{"compound": "tetragonal YCo2B2C", "space_group": "I4/mmm, tetragonal", "method": "r2SCAN meta-GGA", "calculated Eg [eV]": 0.00}